Calculated properties

diffusion Monte Carlo on cohesion (with LDA's fixed nodes) gives BeAl2SiN4 in Pc a cohesive energy E_coh from diffusion quantum Monte Carlo of 5.83 eV/atom.
diffusion Monte Carlo on cohesion (with LDA's fixed nodes) predicts that SbC2N2F5 in Cmcm has a cohesive energy E_coh from diffusion quantum Monte Carlo of 4.39 eV/atom.